DFT results

Calculations on Br6CdCs2Pd (space group Fm-3m, no. 225) with r2SCAN+rVV10 yield a net magnetic moment of 0.00 μB per atom.
With r2SCAN+rVV10, we obtain for InNO4 (space group Pcca, no. 54) a net magnetic moment of 0.00 μB per atom.
Calculations on K2Cr3Cl2F6 (space group P21/c) with r2SCAN+U yield a net magnetic moment of 0.00 μB per atom.
Calculations on CrFO4Rb3 (space group I4/mcm, no. 140) with r²SCAN yield a net magnetic moment of 0.00 μB per atom.
Calculations on Ba2CdHgTe4 (space group I-42m, no. 121) with r²SCAN yield a net magnetic moment of 0.00 μB per atom.
Calculations on Li2YSiN3 (space group C2/m) with r²SCAN yield a net magnetic moment of 0.00 μB per atom.
Calculations on GaS3Zr (space group P3m1, no. 156) with r2SCAN+rVV10 yield a net magnetic moment of 0.00 μB per atom.
Calculations on Mo5Re3 (space group P-4m2) with r²SCAN yield a net magnetic moment of 0.00 μB per atom.
With r2SCAN+U, we obtain for rhombohedral perovskite LaNiO3 a net magnetic moment of 0.20 μB per atom.
With HSE, we obtain for CuScTe2 (space group P21/m, no. 11) a net magnetic moment of 0.00 μB per atom.
Calculations on Pb2PoTe (space group P4/mmm, no. 123) with r2SCAN+rVV10 yield a net magnetic moment of 0.00 μB per atom.
Calculations on AsGePa (space group P4/nmm, no. 129) with r²SCAN yield a net magnetic moment of 0.00 μB per atom.
Calculations on Tl2Mg3(CN2)4 (space group C2/m) with r2SCAN+rVV10 yield a net magnetic moment of 0.00 μB per atom.
With GGA-PBE, we obtain for Nb5Pt3 (space group C2, no. 5) a net magnetic moment of 0.00 μB per atom.
With HSE, we obtain for Li2O2Zn (space group C2, no. 5) a net magnetic moment of 0.00 μB per atom.
With GGA-PBEsol, we obtain for NaO4PZn (space group I-4, no. 82) a net magnetic moment of 0.00 μB per atom.
Calculations on Lu2O2Se (space group P-3m1, no. 164) with r²SCAN yield a net magnetic moment of 0.00 μB per atom.
Calculations on AgAuCs2S2 (space group Pmma, no. 51) with r2SCAN+rVV10 yield a net magnetic moment of 0.00 μB per atom.
With HSE, we obtain for CaF3Na (space group P63/mmc, no. 194) a net magnetic moment of 0.00 μB per atom.
Calculations on YbAgAs (space group P-62m) with r²SCAN yield a net magnetic moment of 0.00 μB per atom.
Calculations on Ga3H12O12V (space group P1, no. 1) with r2SCAN+rVV10 (remark: the magnetic order is undecided) yield a net magnetic moment of 0.07 μB per atom.
Calculations on As4Mg5Nd (space group P-3m1, no. 164) with r²SCAN (remark: 4f moments left out) yield a net magnetic moment of 0.00 μB per atom.
With r²SCAN, we obtain for As7Tc3 (space group Cmcm, no. 63) a net magnetic moment of 0.00 μB per atom.
Calculations on NiHPO4·3H2O (space group P1, no. 1) with r2SCAN+U+rVV10 yield a net magnetic moment of 0.00 μB per atom.
Calculations on CsF12Fe3K2 (space group Pmma, no. 51) with r2SCAN+U yield a net magnetic moment of 0.00 μB per atom.
Calculations on Fe2OsSb3Ta3 (space group Imm2, no. 44) with GGA-PBE yield a net magnetic moment of 0.00 μB per atom.
Calculations on Co2Fe3Sc (space group P6/mmm, no. 191) with GGA-PBE yield a net magnetic moment of 1.57 μB per atom.
Calculations on Sr2AlAsO6 (space group Fm-3m) with HSE yield a net magnetic moment of 0.00 μB per atom.
Calculations on Ca4ICl3F4 (space group P4mm) with vdW-DF3-opt2 yield a net magnetic moment of 0.00 μB per atom.
With r²SCAN, we obtain for HgO3Pd (space group Cmmm, no. 65) a net magnetic moment of 0.00 μB per atom.
With r²SCAN, we obtain for Fe3MgO8V2 (space group C2/m, no. 12) (remark: the magnetic order is undecided) a net magnetic moment of 0.05 μB per atom.
With vdW-DF-cx, we obtain for BrGeSi (space group P-3m1, no. 164) a net magnetic moment of 0.00 μB per atom.